When tetragonal La2ZrPt3Ge4 [P-4m2] is calculated with r²SCAN, the lightness (L*) is 76, the CIE a* is 0.00, the CIELAB b* is 3 and the C* value in CIELAB color space is 3.
We ran r2SCAN+rVV10 on hexagonal Lu6MoSb2 [P-62m] and found that its lightness (L*) is 77, its CIE a* is -2, its CIELAB b* is 8 and its C* value in CIELAB color space is 9.
When Mg3In [R-3m] is calculated with r²SCAN, the lightness (L*) is 93, the CIE a* is -1, the CIELAB b* is -1 and the C* value in CIELAB color space is 1.
When rhombohedral Ca2RuZn3 [R-3m] is calculated with r²SCAN, the lightness (L*) is 81, the CIE a* is -3, the CIELAB b* is -2 and the C* value in CIELAB color space is 3.